Simulation summary

[r2SCAN+U] YAcNpO6 [P-31c, No. 163]: dNN(Np–O) = 2.07 Å, dNN(Y–O) = 2.26 Å, dNN(Ac–O) = 2.56 Å
[r2SCAN+rVV10] Li2ZrBr6 [P-31m, No. 162]: dNN(Zr–Br) = 2.64 Å, dNN(Li–Br) = 2.71 Å
[r2SCAN+rVV10] Cs2LaPrSe4 [P2/m, No. 10]: dNN(Pr–Se) = 3.01 Å, dNN(La–Se) = 3.03 Å, dNN(Cs–Se) = 3.60 Å
[r2SCAN+rVV10] Rb2Ca2US6 [C2/m, No. 12]: dNN(U–S) = 2.56 Å, dNN(Ca–S) = 2.82 Å, dNN(Rb–S) = 3.30 Å